Simulation summary

Crystal, Symmetry, Method, Result, measured
C13H15BrF4N2, Cc, HSE06 hybrid DFT, calculated minimum vertical gap between the valence and conduction bands 4.13 eV; calculated electronic band gap Eg with SOC included 4.04 eV, -
C9H12O5, P21, HSE06 hybrid DFT, calculated minimum vertical gap between the valence and conduction bands 6.61 eV; calculated electronic band gap Eg with SOC included 6.33 eV, -
gallium niobate, P2/c, HSE06 hybrid DFT, calculated minimum vertical gap between the valence and conduction bands 4.80 eV; calculated electronic band gap Eg with SOC included 4.67 eV, -
zinc-blende ZnPo, -, HSEsol, calculated minimum vertical gap between the valence and conduction bands 0.45 eV; ρ_calc 7.36 g/cc; energy relative to competing phases -320 meV per atom, density 7.2 g/cm³ (sphalerite)
Cu2AuSbS4, I-42m, HSE06 hybrid DFT, calculated minimum vertical gap between the valence and conduction bands 0.31 eV; calculated electronic band gap Eg with SOC included 0.29 eV; calculated Eg^dir (with SOC) 0.29 eV, -
Ba2AlRuO6, R-3m, HSE06 hybrid DFT, calculated minimum vertical gap between the valence and conduction bands 2.60 eV, -
sursassite Mn2Al3Si3O11(OH)3, -, r2SCAN0, calculated minimum vertical gap between the valence and conduction bands 6.55 eV, -
Ca2TeAt2, P-3m1, HSE06 hybrid DFT, calculated minimum vertical gap between the valence and conduction bands 3.88 eV; calculated electronic band gap Eg with SOC included 2.46 eV; calculated Eg^dir (with SOC) 3.13 eV, -
MoSI, F-43m, HSE06 hybrid DFT, calculated minimum vertical gap between the valence and conduction bands 1.89 eV, -
ordered CsSn0.5Ge0.5, I-4c2, HSE06 hybrid DFT, calculated minimum vertical gap between the valence and conduction bands 1.32 eV; calculated electronic band gap Eg with SOC included 1.31 eV, -
K2MnHf2Se6, C2/m, HSE06 hybrid DFT, calculated minimum vertical gap between the valence and conduction bands 2.07 eV; calculated electronic band gap Eg with SOC included 2.03 eV, -
K3Pb(HF2)F6, C2/c, r2SCAN meta-GGA, calculated minimum vertical gap between the valence and conduction bands 4.23 eV; calculated electronic band gap Eg with SOC included 4.25 eV, -